Computed values

Sr$_3$IrO$_6$ (P2$_1$/c) by DFT (r2SCAN) (remark: without LO-TO splitting) → top zone-centre optical mode 730 cm⁻¹